Simulation summary

SnS (space group F4̄3m)
functional: PBEsol
volume of the unit cell (Z = 4): 264.6 Å³

NdAg₂Si₂ (space group I4/mmm)
functional: r2SCAN
volume of the unit cell: 191.0 Å³
number of atoms in the cell: 10
volume per atom: 19.10 Å³

NaCl-type YSb
functional: r2SCAN
volume of the unit cell (8 atoms): 239.1 Å³

CsCd₂PBr₂ (space group P4̄m2)
functional: r2SCAN
volume of the unit cell (6 atoms): 196.9 Å³

SiGe₃N₄O₂ (space group P1)
functional: MACE-MPA-0 (machine-learned potential)
volume of the unit cell: 137.1 Å³
number of formula units Z: 1

SnSiGe₂ (space group P4̄m2)
functional: PET-MAD-S 1.6 (machine-learned potential)
volume of the unit cell (4 atoms): 99.48 Å³
volume per atom: 24.87 Å³

Ta₃Cu (space group Pm3̄m)
functional: PET-OMAD-S (machine-learned potential)
volume of the unit cell (4 atoms): 64.80 Å³

Sc₁₀Sb₃As₃ (space group P6̄2m)
functional: r2SCAN
volume of the unit cell (16 atoms): 339.0 Å³

Nb₂WTiO₈ (space group Pmmm)
functional: PBEsol
volume of the unit cell: 134.8 Å³
number of formula units Z: 1

Cu₂As (space group P4/nmm)
functional: MACE-MPA-0 (machine-learned potential)
volume of the unit cell (Z = 2): 86.84 Å³

MgFeTi₄O₁₀ (space group Amm2)
functional: r2SCAN+U
volume of the unit cell (32 atoms): 368.3 Å³
volume per atom: 11.51 Å³

PdTe (space group Fm-3m)
functional: r2SCAN
volume of the unit cell: 172.7 Å³
number of atoms in the cell: 8

Ge5C (space group P3m1)
functional: LAK
volume of the unit cell (Z = 1): 122.1 Å³

Pd₂Ge (space group P4/nmm)
functional: HSE06
volume of the unit cell: 92.24 Å³
number of formula units Z: 2
volume per atom: 15.37 Å³

CsMn₆Ir₄As₂ (space group I4/mmm)
functional: r2SCAN
volume of the unit cell: 464.1 Å³
number of atoms in the cell: 26
volume per atom: 17.85 Å³

GaAl3Sb4 (space group P3m1)
functional: PBEsol
volume of the unit cell: 233.1 Å³
number of formula units Z: 1
volume per atom: 29.14 Å³